{"compound": "Ga2B2AsBi3", "space_group": "C2", "method": "DFT-HSE06", "volume per atom [Å^3/atom]": 23}
{"compound": "CuPd9Sc2", "space_group": "P4/mmm, tetragonal", "method": "DFT-r2SCAN", "ρλ product along the least favorable axis [×10⁻¹⁶ Ω m²]": 14.4}
{"compound": "GaAuI4", "space_group": "I-4, tetragonal", "method": "QSGW with the vertex", "vertex-corrected QSGW band gap [eV]": 3.52, "minimum vertical gap Eg,dir at the vertex-corrected QSGW level [eV]": 3.52}
{"compound": "Ga3Pd4ScLa2", "space_group": "P-4m2, tetragonal", "method": "DFT-r2SCAN", "La 5d PDOS at EF (states/eV/La atom)": 0.89, "La 4f PDOS at EF (states/eV/La atom)": 0.095, "Sc 3d PDOS at EF (states/eV/Sc atom)": 0.84, "Pd 4d PDOS at EF (states/eV/Pd atom)": 0.27, "Ga 4s PDOS at EF (states/eV/Ga atom)": 0.046, "Ga 4p PDOS at EF (states/eV/Ga atom)": 0.65}
{"compound": "Ag2GaAsSe4", "space_group": "I-4", "method": "DFT-r2SCAN", "electron band mass [mₑ]": 0.48}
{"compound": "AlGa2Sb3", "space_group": "I-4m2, tetragonal", "method": "r2SCAN+rVV10", "average frequency weighted by the Ga partial VDOS [cm⁻¹]": 164, "average frequency weighted by the Al partial VDOS [cm⁻¹]": 284, "average frequency weighted by the Sb partial VDOS [cm⁻¹]": 126}
{"compound": "Cu3(SeO3)2Cl2", "space_group": "C2/m", "method": "DFT-HSE06", "computed energy band gap of an isolated layer [eV]": 3.29}
{"compound": "SrNb2O6", "space_group": "P21/c", "method": "DFT-r2SCAN", "elastic stiffness constant C46 [GPa]": -5.4}
{"compound": "In2MgCa", "space_group": "Fm-3m, cubic", "method": "DFT-r2SCAN", "absorptive part of the interband relative permittivity at 0.5 eV": 180, "absorptive part of the interband relative permittivity at 0.75 eV": 41, "absorptive part of the interband relative permittivity at 1 eV": 32, "absorptive part of the interband relative permittivity at 1.25 eV": 28, "absorptive part of the interband relative permittivity at 1.5 eV": 18, "absorptive part of the interband relative permittivity at 2 eV": 7.8}
{"compound": "GaTi2ScN", "space_group": "P4/mmm, tetragonal", "method": "DFT-r2SCAN", "Drude plasma frequency [eV]": 2.97, "RMS Fermi velocity [×10⁵ m/s]": 2.80, "ρ·λ [×10⁻¹⁶ Ω m²]": 16.7, "lowest free-carrier plasma energy [eV]": 2.92, "highest plasma frequency ωp in any direction [eV]": 3.07, "resistivity scaling figure of merit ρλ for the best axis [×10⁻¹⁶ Ω m²]": 16.7}
{"compound": "In4Ir4Sr3", "space_group": "I-43m, cubic", "method": "DFT-r2SCAN", "mean Bader atomic volume of strontium [Å3]": 20.9, "mean Bader atomic volume of iridium [Å3]": 25.6, "mean Bader atomic volume of indium [Å3]": 26.5}
{"compound": "SnCrRbSe4", "space_group": "Pm, monoclinic", "method": "r2SCAN+rVV10", "bulk modulus [GPa]": 33}
{"compound": "C8H10N4", "space_group": "P21/c, monoclinic", "method": "r2SCAN+rVV10", "energy above the convex hull [meV per atom]": 131, "cohesion energy [eV per atom]": 4.83, "density ρ [g cm⁻³]": 1.51}
{"compound": "InSrTlF6", "space_group": "Imma, orthorhombic", "method": "DFT-HSE06", "computed Eg (direct) [eV]": 5.96, "computed band-gap energy (incl. SOC) [eV]": 5.84, "computed smallest same-k valence-to-conduction gap with SOC [eV]": 5.87}
{"compound": "ZnRh2Mg3Y3", "space_group": "P-62m, hexagonal", "method": "DFT-r2SCAN", "absorption cross section per particle volume (C_abs/V) for a small sphere immersed in water, 400 to 700 nm [μm²/μm³]": 17, "absorption cross section per particle volume (C_abs/V) for a small sphere immersed in water, 700 to 1350 nm [μm²/μm³]": 4.9}
{"compound": "CuNi2Fe", "space_group": "P4/mmm, tetragonal", "method": "DFT-r2SCAN", "Drude plasma frequency [eV]": 6.71, "RMS Fermi velocity [×10⁵ m/s]": 5.66, "ρ·λ [×10⁻¹⁶ Ω m²]": 7.05, "lowest free-carrier plasma energy [eV]": 6.11, "highest plasma frequency ωp in any direction [eV]": 6.99, "resistivity scaling figure of merit ρλ for the best axis [×10⁻¹⁶ Ω m²]": 6.01}
{"compound": "Ti5TaRu6", "space_group": "Cmmm", "method": "DFT-r2SCAN", "density of states within about 0.4 eV of the Fermi energy [states/eV per atom]": 0.408}
{"compound": "C7H3F2Sb", "space_group": "P21/m, monoclinic", "method": "r2SCAN+D3(BJ)", "density ρ [g cm⁻³]": 2.416, "mean nearest-neighbour (NN) spacing [angstrom]": 1.292, "cell parameter a [angstrom]": 3.371, "b-axis lattice constant [angstrom]": 7.544, "lattice constant c [angstrom]": 13.37, "conventional unit cell angle β [°]": 93.74}
{"compound": "RuRh2In3", "space_group": "I4/mmm", "system": "I4/mmm order with 67% unlike pairs", "method": "HLE17", "remark": "doubtful: the average over energy may be far from the value at the Fermi level itself, and can even change the other way", "density of states within about 0.4 eV of the Fermi energy [states/eV per atom]": 0.327}
{"compound": "AlB4P3As2", "space_group": "R3m, rhombohedral", "system": "O dopant on a P site (site 1 of 3), sublattice concentration 1/12", "method": "DFT-r2SCAN", "computed largest energy gap near the Fermi level [eV]": 0.684, "computed highest occupied to lowest unoccupied eigenvalue gap [eV]": 0.000}
{"compound": "Ir2RhNpB2", "space_group": "Cmmm, orthorhombic", "method": "DFT-r2SCAN", "μ0M [T]": 0.55, "spin polarization of the density of states at the Fermi level [%]": 17}
{"compound": "Fe3Mn5", "space_group": "Cmmm, orthorhombic", "method": "DFT-r2SCAN", "maximum atomic magnetic moment μ_max [μ_B]": 3.67, "μ0M [T]": 1.02, "absolute value of the spin polarization at EF [%]": 84}
{"compound": "ordered CdTe0.5S0.5", "space_group": "P-4m2, tetragonal", "method": "r2SCAN+rVV10 and r2SCAN", "Frohlich constant for electrons": 0.379, "Eb (electron polaron) [meV]": 11, "electron polaron effective mass [mₑ]": 0.12, "Fröhlich polaron coupling constant for holes": 0.830, "binding energy of the hole polaron [meV]": 24, "hole polaron effective mass [mₑ]": 0.59}
{"compound": "RuMnCrV", "space_group": "F-43m, cubic", "method": "r2SCAN with spin–orbit coupling", "magnetization due to electron spin [T]": 0.44}